First-principles data

According to r²SCAN, cubic TaIrSi (F-43m) has a lattice constant a of 5.921 Å, a density of 12.84 g/cm³ and a mean distance to the nearest neighbour of 2.564 Å. According to r²SCAN, a Ga-on-Ni substitution (GaNi) in tetragonal Ti2Pt2NiCuAl2 (P-4m2) (on 1 of 4 sublattice sites) has a lattice constant a of 4.331 Å, a lattice constant c of 6.085 Å, a mean distance from the doped site to its 8 nearest neighbours of 2.701 Å and a change in volume per atom of 1.183 %. At the r²SCAN level, orthorhombic BaCu2GeSe4 (I222) (+1.5% (001) biaxial strain) shows a lattice constant a of 6.626 Å, a lattice constant b of 7.781 Å, a lattice constant c of 8.261 Å, a density of 5.092 g/cm³, a mean distance to the nearest neighbour of 2.455 Å and a shortest distance from Ge to its first shell of neighbours of 2.388 Å. In the lab, unstrained BaCu2GeSe4 (trigonal, P31) shows a density of 5.462 g/cm³ (single crystal, from X-ray cell). According to r²SCAN, Ge substituting for Si in Ba2SiS4 (Ama2) (1 in 4) has a lattice constant a of 10.18 Å, a lattice constant b of 10.67 Å, a lattice constant c of 7.426 Å, a mean distance from the doped site to its 4 nearest neighbours of 2.228 Å and a change in volume per atom of 0.578 %.